Simulation summary

- Au$_{3}$Ge$_{2}$ (space group Cmcm, No. 63): r²SCAN lightness (L*) 89, CIELAB a* 0.00, CIE b* 2, CIELAB chroma C* 2
- delafossite CoPdO$_{2}$ (space group R$\bar{3}$m, No. 166): HSE12s volume per atom 10 Å^3/atom
- wurtzite zinc telluride (space group P6$_{3}$mc, No. 186): r²SCAN electronic dielectric constant 7.64; vs lab value: ZnTe (F-43m): electronic permittivity = 7.28 (300 K)
- PdSrSb$_{2}$ (space group Cmcm, No. 63), (010) surface, outermost layer Sb, subsurface Sr: r2SCAN+rVV10 averaged surface energy E$_{surf}$ 0.85 J/m2, half the trace of the mean surface stress tensor (tensile positive) 1.0 N/m